{"formula": "ScHTe", "sg": "P-6m2", "xc": "r²SCAN", "net magnetic moment [μB per formula unit]": 0.00}
{"formula": "Cs5Ba4Nb4O16", "sg": "Cmmm", "xc": "r²SCAN+rVV10", "magnetic moment [μB/formula unit]": 0.00}
{"formula": "SrErIr4", "sg": "F-43m", "xc": "HSE", "remark": "doubtful: the run may have ended in a false, metastable or unconverged electronic or spin state; another spin order may be lower", "total spin moment per formula unit [μB]": 2.50}
{"formula": "MgCoGe", "sg": "P4/nmm", "xc": "GGA-PBEsol", "magnetic moment per formula unit [μB]": 0.00}
{"formula": "RbBaCrH6", "sg": "F-43m", "xc": "r²SCAN", "total magnetization per formula unit [μB]": 0.00}
{"formula": "cubic LaH2", "xc": "HSE", "net magnetic moment [μB per formula unit]": 0.00}
{"formula": "Ta2V3Os", "sg": "R-3m", "xc": "r²SCAN", "magnetic moment [μB per formula unit]": 0.00}
{"formula": "Ni5Al6O14", "sg": "P-1", "xc": "r²SCAN", "total magnetization per formula unit [μB]": 0.00}
{"formula": "CdI", "sg": "P-3m1", "xc": "r²SCAN+rVV10", "total magnetic moment [μB per formula unit]": 0.00}
{"formula": "NiPaU2S5", "sg": "Cmc21", "xc": "r²SCAN", "net magnetic moment [μB per formula unit]": 6.77}
{"formula": "NdRhIn2", "sg": "Cmcm", "xc": "r²SCAN", "remark": "4f moments left out", "net moment per formula unit [μB]": 0.00}
{"formula": "CuZnGa4S8", "sg": "P1", "xc": "GGA-PBEsol", "remark": "the magnetic order is undecided", "total magnetic moment [μB/formula unit]": 0.61}
{"formula": "TlBi2Te2", "sg": "R-3m", "xc": "r²SCAN+rVV10", "net moment per formula unit [μB]": 0.00}
{"formula": "IrZn", "sg": "Pm-3m", "xc": "r²SCAN", "magnetic moment [μB/formula unit]": 0.00}
{"formula": "ZrOsGe", "sg": "P-62m", "xc": "r²SCAN", "total spin moment [μB per formula unit]": 0.00}
{"formula": "Sr2IrRuFe2Ge4", "sg": "C222", "xc": "optB88-vdW", "remark": "another spin order may be lower", "net magnetic moment [μB per formula unit]": 2.35}
{"formula": "ScW2N5", "sg": "P-3", "xc": "r²SCAN", "remark": "the magnetic order is undecided", "total spin moment per formula unit [μB]": 0.39}
{"formula": "KZnAsO4", "sg": "I-4", "xc": "r²SCAN+rVV10", "magnetic moment [μB per formula unit]": 0.00}
{"formula": "RbMnBr3", "sg": "P63/mmc", "xc": "GGA-PBE", "remark": "other calculations of this phase find no net moment", "magnetic moment per formula unit [μB]": 5.0}
{"formula": "Rb2HfS3", "sg": "Pnma", "xc": "r²SCAN", "net magnetic moment [μB/formula unit]": 0.00}
{"formula": "B6Sb", "sg": "R-3m", "xc": "r²SCAN+rVV10", "net magnetic moment [μB/formula unit]": 0.00}
{"formula": "NaRu5Zn2Al2As", "sg": "P4/nmm", "xc": "r²SCAN", "remark": "the magnetic order is undecided", "net moment [μB/formula unit]": 0.00}
{"formula": "Fe3Co3Ga2", "sg": "Pmmm", "xc": "r²SCAN", "total magnetic moment [μB per formula unit]": 12.06}
{"formula": "D019 Fe3Sn", "sg": "P63/mmc", "xc": "r²SCAN", "net magnetic moment [μB/formula unit]": 7.98}
{"formula": "RbNi3In4", "sg": "R-3m", "xc": "r²SCAN+rVV10", "net magnetic moment [μB per formula unit]": 0.00}
{"formula": "Ba2SnS4", "sg": "P21/c", "xc": "r²SCAN+rVV10", "total magnetic moment [μB per formula unit]": 0.00}
{"formula": "half-Heusler IrMnSb", "sg": "F-43m", "xc": "WC", "total magnetic moment [μB/formula unit]": 3.05}
{"formula": "FeHfCl6", "sg": "C2/c", "xc": "r²SCAN+U+rVV10", "total magnetization per formula unit [μB]": 0.00}
{"formula": "Be2Ga4Sn2SiO14", "sg": "P1", "xc": "HSE", "magnetic moment [μB/formula unit]": 0.00}
{"formula": "MgZrIrCo", "sg": "P-43m", "xc": "r²SCAN", "remark": "another spin order may be lower", "total magnetic moment [μB per formula unit]": 0.65}
{"formula": "Hf2TiSi2", "sg": "P4/mbm", "xc": "r²SCAN", "total magnetization per formula unit [μB]": 0.00}
{"formula": "CrReB", "sg": "Ima2", "xc": "r²SCAN", "net moment per formula unit [μB]": 0.00}